Simulation summary

formula  space group  theory  remark  result
Cu2VO3(AsO4)  Cm  r2SCAN and HSE06  -  elastic constant (C44) 59.2 GPa; elastic constant (C55) 39.4 GPa; elastic constant (C66) 22.0 GPa; elastic constant (C15) 19.5 GPa; elastic constant (C25) 25.1 GPa; elastic constant (C35) 41.4 GPa
Ta (tantalum metal)  P-421m  DFT (r2SCAN)  -  elastic constant (C11) 314 GPa; elastic constant (C12) 142 GPa; elastic constant (C13) 152 GPa; elastic constant (C33) 321 GPa; elastic constant (C44) 47.9 GPa; elastic constant (C66) 75.7 GPa
Mn2Au  I4/mmm  DFT (r2SCAN)  -  elastic constant (C11) 137 GPa; elastic constant (C12) 112 GPa; elastic constant (C13) 75.1 GPa; elastic constant (C33) 217 GPa; elastic constant (C44) 83.9 GPa; elastic constant (C66) 111 GPa
BaAg2VSe3S  P1  r2SCAN+rVV10  -  elastic constant (C44) 13.7 GPa; elastic constant (C55) 14.8 GPa; elastic constant (C66) 19.5 GPa; elastic constant (C14) 3.7 GPa; elastic constant (C15) -3.1 GPa; elastic constant (C16) -5.9 GPa
Cu2V3(P5TeO20)(PO4)  P1  r2SCAN+U  -  elastic constant (C11) 193 GPa; elastic constant (C12) 67.6 GPa; elastic constant (C13) 73.8 GPa; elastic constant (C22) 158 GPa; elastic constant (C23) 53.7 GPa; elastic constant (C33) 187 GPa
BaPdAg2In  Imm2  DFT (r2SCAN)  -  elastic constant (C44) 19.5 GPa; elastic constant (C55) 18.5 GPa; elastic constant (C66) 8.6 GPa
C14H14S2  P21  r2SCAN+rVV10  -  elastic constant (C46) 1.9 GPa
Ag2Hf(PO4)2  P-3  DFT (r2SCAN)  -  elastic constant (C11) 108 GPa; elastic constant (C12) 31.5 GPa; elastic constant (C13) 68.9 GPa; elastic constant (C33) 138 GPa; elastic constant (C44) 7.5 GPa; elastic constant (C14) 2.3 GPa
CaYPt2  P4/mmm  DFT (r2SCAN)  -  elastic constant (C11) 143 GPa; elastic constant (C12) 65.7 GPa; elastic constant (C13) 60.5 GPa; elastic constant (C33) 134 GPa; elastic constant (C44) 36.6 GPa; elastic constant (C66) 41.4 GPa
LaGa2Al  Amm2  DFT (r2SCAN)  -  elastic constant (C11) 152 GPa; elastic constant (C12) 39.5 GPa; elastic constant (C13) 38.7 GPa; elastic constant (C22) 104 GPa; elastic constant (C23) 48.2 GPa; elastic constant (C33) 111 GPa
C12H8MnN2O4  C2/c  r2SCAN+rVV10  -  elastic constant (C11) 102 GPa; elastic constant (C12) 30.6 GPa; elastic constant (C13) 26.1 GPa; elastic constant (C22) 19.8 GPa; elastic constant (C23) 14.3 GPa; elastic constant (C33) 34.4 GPa
BaGa2B2O7  Cmcm  DFT (r2SCAN)  -  elastic constant (C44) 21.7 GPa; elastic constant (C55) 15.8 GPa; elastic constant (C66) 70.1 GPa
Ag4SnBi  F-43m  DFT (r2SCAN)  -  elastic constant (C11) 93.7 GPa; elastic constant (C12) 69.7 GPa; elastic constant (C44) 24.9 GPa
La4Pt3Si  Pmm2  DFT (r2SCAN)  -  elastic constant (C44) 27.1 GPa; elastic constant (C55) 10.1 GPa; elastic constant (C66) 31.7 GPa
MgMnGa2O6  R3  r2SCAN+U  -  elastic constant (C11) 368 GPa; elastic constant (C12) 154 GPa; elastic constant (C13) 119 GPa; elastic constant (C33) 338 GPa; elastic constant (C44) 97.3 GPa; elastic constant (C14) 14.5 GPa
La2Cu4GaSi3  P-4m2  DFT (r2SCAN)  -  elastic constant (C11) 193 GPa; elastic constant (C12) 45.7 GPa; elastic constant (C13) 83.7 GPa; elastic constant (C33) 159 GPa; elastic constant (C44) 83.6 GPa; elastic constant (C66) 56.7 GPa
La3PdSi2  Pnma  DFT (r2SCAN)  -  elastic constant (C44) 39.1 GPa; elastic constant (C55) 28.2 GPa; elastic constant (C66) 34.0 GPa
In2Ti6Si2O(PO4)12  R-3  DFT (r2SCAN)  -  elastic constant (C15) -0.2 GPa
C11H8BrNO3  P-1  r2SCAN+rVV10  -  elastic constant (C45) 0.1 GPa; elastic constant (C46) -4.7 GPa; elastic constant (C56) 1.2 GPa
ordered GaSe0.5S0.5  P-3m1  r2SCAN+rVV10  -  elastic constant (C11) 113 GPa; elastic constant (C12) 29.9 GPa; elastic constant (C13) 10.1 GPa; elastic constant (C33) 36.1 GPa; elastic constant (C44) 9.6 GPa; elastic constant (C14) 0.0 GPa
ZnIn8Sn2  C2/m  DFT (r2SCAN)  elastically unstable  elastic constant (C44) -2.3 GPa; elastic constant (C55) 8.7 GPa; elastic constant (C66) 0.4 GPa; elastic constant (C15) -4.4 GPa; elastic constant (C25) 1.8 GPa; elastic constant (C35) 4.4 GPa
VNi4P16  C2/c  DFT (r2SCAN)  -  elastic constant (C46) -4.5 GPa
Hf13S24  P-1  DFT (r2SCAN)  -  elastic constant (C45) -5.8 GPa; elastic constant (C46) 3.7 GPa; elastic constant (C56) 0.8 GPa
CuGeAs2  I-42d  DFT (r2SCAN)  -  elastic constant (C11) 89.3 GPa; elastic constant (C12) 74.0 GPa; elastic constant (C13) 65.1 GPa; elastic constant (C33) 99.4 GPa; elastic constant (C44) 24.1 GPa; elastic constant (C66) 40.3 GPa